Simulation summary

r2SCAN+rVV10 predicts that SiTe (Cmc21) has a lowest optical phonon frequency ω_opt(Γ) of 58 cm-1, a highest optical phonon frequency for q → 0 including the nonanalytic term of 510 cm-1 and a mean wavenumber of the polar vibrational modes of 83 cm-1.